First-principles data

H<sub>4</sub>IP (space group P4/nmm, no. 129), 2D sheet, 1 layer / r²SCAN+D3(BJ) / cleavage energy 0.49 J/m2